Calculated properties

| formula | space group | method | result |
|---|---|---|---|
| Fe3CoNi8 | P2/m | DFT (PBE) | volume of the unit cell 133.4 Å³; number of atoms in the cell 12 |
| MoP | P63/mmc | DFT (LDA) | cell volume (4 atoms) 56.04 Å³ |
| Zr2TeSe | Pmc21 | DFT (PBEsol) | volume of the unit cell 175.7 Å³; number of formula units Z 2 |
| InGaAs2 | P3m1 | DFT (PBEsol) | unit-cell volume 103.8 Å³; number of formula units Z 1; volume per atom 25.96 Å³ |
| Sr2Ni | C2/m | DFT (r2SCAN) | volume of the conventional unit cell (Z = 4) 451.0 Å³ |
| HfTa2Mn3 | P4/mmm | MACE-MPA-0 (machine-learned potential) | unit cell volume 88.40 Å³; number of atoms in the cell 6 |
| Pb2SSe | P3m1 | PET-OMat-S (machine-learned potential) | unit-cell volume 141.0 Å³; number of formula units Z 1 |
| Na2InSn | F-43m | PBEsol+D3(BJ) | cell volume 384.0 Å³; number of atoms in the cell 16 |
| Ta3Ni4Si4 | Immm | DFT (r2SCAN) | volume of the unit cell 285.8 Å³; number of atoms in the cell 22 |
| U2Ni3Al | P63/mmc | SevenNet-0 (machine-learned potential) | cell volume 183.9 Å³; number of formula units Z 2; volume per atom 15.32 Å³ |
| fluorite-type PtGa2 | - | RPBE | cell volume V 222.6 Å³; number of formula units Z 4 |
| GaAlPN | Pmm2 | DFT (PBEsol) | unit cell volume 60.30 Å³; number of formula units Z 1; volume per atom 15.07 Å³ |
| CuPt-ordered In2PAs | - | PET-MAD-S 1.6 (machine-learned potential) | unit-cell volume (hexagonal axes) 324.4 Å³; number of atoms in the cell 12; volume per atom 27.04 Å³ |
| MnP-type nickel monosilicide | Pnma | PBE+D3 | volume of the conventional unit cell 94.40 Å³; number of formula units Z 4; volume per atom 11.80 Å³ |
| RbPdCrF6 | Amm2 | r²SCAN+U | volume of the unit cell (Z = 2) 287.5 Å³ |
| SrSnF6 | P312 | SevenNet-l3i5+D3(BJ) (machine-learned potential) | unit cell volume 138.4 Å³; number of formula units Z 1 |
| BaAg2ZnSn | Imm2 | DFT (PBEsol) | volume of the conventional unit cell 239.3 Å³; number of formula units Z 2 |
| BiSbTe2Se | R3m | r²SCAN+rVV10 | cell volume V (hexagonal axes) 477.3 Å³; number of formula units Z 3 |
| YTlSe2 | R-3m | AM05 | unit cell volume (hexagonal axes) 342.1 Å³; number of atoms in the cell 12 |
| Fe5GaAl4 | Pmmm | DFT (r2SCAN) | unit cell volume (10 atoms) 125.9 Å³ |
| Ag5SbSe5 | C2/m | DFT (r2SCAN) | cell volume V (Z = 2) 502.9 Å³ |
| Ta2WTiC4 | Cmmm | DFT (r2SCAN) | unit cell volume (Z = 2) 170.9 Å³; volume per atom 10.68 Å³ |
| ScAl3N4 | Pm-3m | DFT (PBE) | unit cell volume 75.43 Å³; number of formula units Z 1 |
| Sr3Al3N5 | P-1 | r²SCAN+rVV10 | unit cell volume 319.7 Å³; number of formula units Z 2 |
| Mo9O23F8 | P1 | r²SCAN+U+rVV10 | volume of the conventional unit cell (Z = 1) 570.8 Å³ |
| bcc barium | - | DFT (PBE) | unit cell volume (2 atoms) 113.3 Å³; volume per atom 56.67 Å³ |
| HfTiIr2Ni4Ge4 | I4mm | SevenNet-0 (machine-learned potential) | volume of the conventional unit cell 339.5 Å³; number of formula units Z 2 |
| Na2ZnCoF7 | Imma | r²SCAN+U | conventional cell volume (44 atoms) 547.8 Å³; volume per atom 12.45 Å³ |
| Ca8Co | Fm-3m | DFT (r2SCAN) | volume of the conventional unit cell 1383 Å³; number of atoms in the cell 36 |
| Ag2CaO2 | I41/amd | DFT (r2SCAN) | cell volume V (Z = 4) 306.8 Å³; volume per atom 15.34 Å³ |
| FeBO3 | P-31c | DFT (r2SCAN) | cell volume V (Z = 4) 180.2 Å³ |
| HfZr2TiN2 | Pm | DFT (r2SCAN) | volume of the conventional unit cell (6 atoms) 89.84 Å³ |